| compound | space group | method | result |
|---|---|---|---|
| SnPuRa2O6 | #225 | r2SCAN | unit cell volume (Z = 4) 637.6 Å³ |
| Al5CoMn4 | #123 | PBEsol | unit cell volume 124.3 Å³; number of atoms in the cell 10 |